boron phosphate (Cc)
functional: DD-r2SCANH
Eg^dir − Eg (DD-r2SCANH): 0.05 eV

LuNiAl4 (Cmcm)
functional: r2SCAN
heat of formation: -0.55 eV/atom

BaSrEr2Se3S2 (Cmc21)
functional: PBE
remark: 4f moments left out
magnetic moment per atom: 0.00 μ_B/atom

LiB6C (Amm2), gap: G0W0, wavelength: 1550, thickness: 500
functional: r2SCAN with independent particles and G0W0's gap, at long wavelengths
static refractive index in the independent-particle approximation: 2.57
zero-frequency birefringence at the independent-particle level: 0.318